Computed values

At the r2SCAN+rVV10 level, non-crystalline Te51Se32Sb17 (remark: a learned potential made the glass; this method failed its lab check; its conductivities tend to be low) shows a Allen-Feldman thermal conductivity (100 K) of 0.146 W/(m K), a Allen-Feldman thermal conductivity (150 K) of 0.152 W/(m K), a Allen-Feldman thermal conductivity (200 K) of 0.154 W/(m K), a Allen-Feldman thermal conductivity (250 K) of 0.155 W/(m K), a Allen-Feldman thermal conductivity (400 K) of 0.156 W/(m K) and a Allen-Feldman thermal conductivity (500 K) of 0.157 W/(m K).
At the r2SCAN+rVV10 level, amorphous Zn77In13Si10 oxide (remark: a learned potential made the glass; this method failed its lab check; its conductivities tend to be low) shows a Allen-Feldman thermal conductivity (100 K) of 0.437 W/(m K), a Allen-Feldman thermal conductivity (150 K) of 0.549 W/(m K), a Allen-Feldman thermal conductivity (200 K) of 0.623 W/(m K), a Allen-Feldman thermal conductivity (250 K) of 0.672 W/(m K), a Allen-Feldman thermal conductivity (400 K) of 0.746 W/(m K) and a Allen-Feldman thermal conductivity (500 K) of 0.768 W/(m K).
At the r2SCAN+rVV10 level, non-crystalline Si0.75C0.05H0.2 (density 2.280 g/cm³) (remark: a learned potential made the glass; the alloy has partly unmixed; this method failed its lab check; its conductivities tend to be low) shows a Allen-Feldman thermal conductivity (600 K) of 0.682 W/(m K).
At the r2SCAN+rVV10 level, amorphous Si52N25C23 at 2.590 g/cm³ (remark: a learned potential made the glass; this method failed its lab check; its conductivities tend to be low) shows a Allen-Feldman thermal conductivity (600 K) of 1.36 W/(m K).
At the r2SCAN+rVV10 level, non-crystalline N19Si81 (density 2.289 g/cm³) (remark: a learned potential made the glass; this method failed its lab check; its conductivities tend to be low) shows a Allen-Feldman thermal conductivity (600 K) of 0.812 W/(m K).
At the r2SCAN+rVV10 level, amorphous Al73Si22Ba5 oxide (remark: a learned potential made the glass; this method failed its lab check; its conductivities tend to be low) shows a Allen-Feldman thermal conductivity (600 K) of 1.42 W/(m K).
According to r2SCAN+rVV10, non-crystalline B0.64N0.07H0.29 (density 2.025 g/cm³) (remark: a learned potential made the glass; this method failed its lab check; its conductivities tend to be low) has a Allen-Feldman thermal conductivity (600 K) of 1.38 W/(m K).
According to r2SCAN+rVV10, amorphous Si60B27N13 at 2.103 g/cm³ (remark: a learned potential made the glass; this method failed its lab check; its conductivities tend to be low) has a Allen-Feldman thermal conductivity (100 K) of 0.390 W/(m K), a Allen-Feldman thermal conductivity (150 K) of 0.533 W/(m K), a Allen-Feldman thermal conductivity (200 K) of 0.618 W/(m K), a Allen-Feldman thermal conductivity (250 K) of 0.670 W/(m K), a Allen-Feldman thermal conductivity (400 K) of 0.740 W/(m K) and a Allen-Feldman thermal conductivity (500 K) of 0.760 W/(m K).
According to r2SCAN+rVV10, non-crystalline Si0.6N0.4 (density 2.467 g/cm³) (remark: a learned potential made the glass; this method failed its lab check; its conductivities tend to be low) has a Allen-Feldman thermal conductivity (600 K) of 1.06 W/(m K).
According to r2SCAN+rVV10, amorphous Ti71Zr29 oxide (remark: a learned potential made the glass; this method failed its lab check; its conductivities tend to be low) has a Allen-Feldman thermal conductivity (600 K) of 1.33 W/(m K).
At the r2SCAN+rVV10 level, amorphous Al72Zr28 oxide (remark: a learned potential made the glass; this method failed its lab check; its conductivities tend to be low) shows a Allen-Feldman thermal conductivity (100 K) of 0.489 W/(m K), a Allen-Feldman thermal conductivity (150 K) of 0.755 W/(m K), a Allen-Feldman thermal conductivity (200 K) of 0.960 W/(m K), a Allen-Feldman thermal conductivity (250 K) of 1.11 W/(m K), a Allen-Feldman thermal conductivity (400 K) of 1.37 W/(m K) and a Allen-Feldman thermal conductivity (500 K) of 1.45 W/(m K).
At the r2SCAN+rVV10 level, amorphous Hf76Ti13Al11 oxide (remark: a learned potential made the glass; this method failed its lab check; its conductivities tend to be low) shows a Allen-Feldman thermal conductivity (600 K) of 1.04 W/(m K).
At the r2SCAN+rVV10 level, amorphous In89Si11 oxide (remark: a learned potential made the glass; this method failed its lab check; its conductivities tend to be low) shows a Allen-Feldman thermal conductivity (100 K) of 0.421 W/(m K), a Allen-Feldman thermal conductivity (150 K) of 0.544 W/(m K), a Allen-Feldman thermal conductivity (200 K) of 0.627 W/(m K), a Allen-Feldman thermal conductivity (250 K) of 0.682 W/(m K), a Allen-Feldman thermal conductivity (400 K) of 0.766 W/(m K) and a Allen-Feldman thermal conductivity (500 K) of 0.790 W/(m K).
At the r2SCAN+rVV10 level, non-crystalline SiO2-TiO2-Nb2O5 (molar ratio 45.9:36.5:17.6) (remark: a learned potential made the glass; this method failed its lab check; its conductivities tend to be low) shows a Allen-Feldman thermal conductivity (600 K) of 0.987 W/(m K).
At the r2SCAN+rVV10 level, non-crystalline ZnO-In2O3-Al2O3 (molar ratio 78.8:15.2:6.1) (remark: a learned potential made the glass; this method failed its lab check; its conductivities tend to be low) shows a Allen-Feldman thermal conductivity (600 K) of 0.861 W/(m K).
At the r2SCAN+rVV10 level, amorphous Al45Si35Ti13Ba7 oxide (remark: a learned potential made the glass; this method failed its lab check; its conductivities tend to be low) shows a Allen-Feldman thermal conductivity (100 K) of 0.423 W/(m K), a Allen-Feldman thermal conductivity (150 K) of 0.606 W/(m K), a Allen-Feldman thermal conductivity (200 K) of 0.737 W/(m K), a Allen-Feldman thermal conductivity (250 K) of 0.832 W/(m K), a Allen-Feldman thermal conductivity (400 K) of 0.997 W/(m K) and a Allen-Feldman thermal conductivity (500 K) of 1.05 W/(m K).
At the r2SCAN+rVV10 level, non-crystalline ZnO-Ga2O3 (molar ratio 88.9:11.1) (remark: a learned potential made the glass; this method failed its lab check; its conductivities tend to be low) shows a Allen-Feldman thermal conductivity (100 K) of 0.474 W/(m K), a Allen-Feldman thermal conductivity (150 K) of 0.594 W/(m K), a Allen-Feldman thermal conductivity (200 K) of 0.672 W/(m K), a Allen-Feldman thermal conductivity (250 K) of 0.724 W/(m K), a Allen-Feldman thermal conductivity (400 K) of 0.802 W/(m K) and a Allen-Feldman thermal conductivity (500 K) of 0.825 W/(m K).
According to r2SCAN+rVV10, non-crystalline Al0.38Si0.28Sr0.2Hf0.14O1.13N0.32 (remark: a learned potential made the glass; this method failed its lab check; its conductivities tend to be low) has a Allen-Feldman thermal conductivity (600 K) of 0.889 W/(m K).
According to r2SCAN+rVV10, amorphous Sb41Se59 (remark: a learned potential made the glass; this method failed its lab check; its conductivities tend to be low) has a Allen-Feldman thermal conductivity (100 K) of 0.166 W/(m K), a Allen-Feldman thermal conductivity (150 K) of 0.178 W/(m K), a Allen-Feldman thermal conductivity (200 K) of 0.184 W/(m K), a Allen-Feldman thermal conductivity (250 K) of 0.187 W/(m K), a Allen-Feldman thermal conductivity (400 K) of 0.190 W/(m K) and a Allen-Feldman thermal conductivity (500 K) of 0.190 W/(m K).
At the r2SCAN+rVV10 level, non-crystalline ZrO2-doped SiO2 (24 mol% ZrO2) (remark: a learned potential made the glass; the cells have voids; this method failed its lab check; its conductivities tend to be low) shows a Allen-Feldman thermal conductivity (600 K) of 0.894 W/(m K).
According to r2SCAN+rVV10, non-crystalline HfO2-PbO (molar ratio 93:7) (remark: a learned potential made the glass; this method failed its lab check; its conductivities tend to be low) has a Allen-Feldman thermal conductivity (100 K) of 0.398 W/(m K), a Allen-Feldman thermal conductivity (150 K) of 0.548 W/(m K), a Allen-Feldman thermal conductivity (200 K) of 0.664 W/(m K), a Allen-Feldman thermal conductivity (250 K) of 0.748 W/(m K), a Allen-Feldman thermal conductivity (400 K) of 0.885 W/(m K) and a Allen-Feldman thermal conductivity (500 K) of 0.927 W/(m K).
At the r2SCAN+rVV10 level, non-crystalline C0.88H0.12 (density 3.036 g/cm³) (remark: a learned potential made the glass; the glass is under strong stress; this method failed its lab check; its conductivities tend to be low) shows a Allen-Feldman thermal conductivity (100 K) of 0.458 W/(m K), a Allen-Feldman thermal conductivity (150 K) of 0.923 W/(m K), a Allen-Feldman thermal conductivity (200 K) of 1.42 W/(m K), a Allen-Feldman thermal conductivity (250 K) of 1.90 W/(m K), a Allen-Feldman thermal conductivity (400 K) of 2.98 W/(m K) and a Allen-Feldman thermal conductivity (500 K) of 3.43 W/(m K).
According to r2SCAN+rVV10, non-crystalline Si0.55N0.08H0.37 (density 2.264 g/cm³) (remark: a learned potential made the glass; this method failed its lab check; its conductivities tend to be low) has a Allen-Feldman thermal conductivity (100 K) of 0.349 W/(m K), a Allen-Feldman thermal conductivity (150 K) of 0.454 W/(m K), a Allen-Feldman thermal conductivity (200 K) of 0.522 W/(m K), a Allen-Feldman thermal conductivity (250 K) of 0.567 W/(m K), a Allen-Feldman thermal conductivity (400 K) of 0.638 W/(m K) and a Allen-Feldman thermal conductivity (500 K) of 0.659 W/(m K).
According to r2SCAN+rVV10, non-crystalline HfO2-Lu2O3-Ta2O5-La2O3 (molar ratio 80.2:10.8:5.4:3.6) (remark: a learned potential made the glass; this method failed its lab check; its conductivities tend to be low) has a Allen-Feldman thermal conductivity (600 K) of 0.943 W/(m K).
At the r2SCAN+rVV10 level, amorphous Zn56Ge24In20 oxide (remark: a learned potential made the glass; this method failed its lab check; its conductivities tend to be low) shows a Allen-Feldman thermal conductivity (100 K) of 0.418 W/(m K), a Allen-Feldman thermal conductivity (150 K) of 0.533 W/(m K), a Allen-Feldman thermal conductivity (200 K) of 0.606 W/(m K), a Allen-Feldman thermal conductivity (250 K) of 0.656 W/(m K), a Allen-Feldman thermal conductivity (400 K) of 0.732 W/(m K) and a Allen-Feldman thermal conductivity (500 K) of 0.755 W/(m K).
According to r2SCAN+rVV10, amorphous Si51Al34La15 oxynitride with 39% N (remark: a learned potential made the glass; this method failed its lab check; its conductivities tend to be low) has a Allen-Feldman thermal conductivity (600 K) of 1.18 W/(m K).
According to r2SCAN+rVV10, amorphous Hf53Al39Ti8 oxide (remark: a learned potential made the glass; this method failed its lab check; its conductivities tend to be low) has a Allen-Feldman thermal conductivity (100 K) of 0.375 W/(m K), a Allen-Feldman thermal conductivity (150 K) of 0.557 W/(m K), a Allen-Feldman thermal conductivity (200 K) of 0.704 W/(m K), a Allen-Feldman thermal conductivity (250 K) of 0.817 W/(m K), a Allen-Feldman thermal conductivity (400 K) of 1.01 W/(m K) and a Allen-Feldman thermal conductivity (500 K) of 1.07 W/(m K).